Al4Se3S (Pm) was studied in PBE+D3(BJ), where its unit cell volume equals 190.0 Å³, its number of formula units Z equals 1 and its volume per atom equals 23.76 Å³.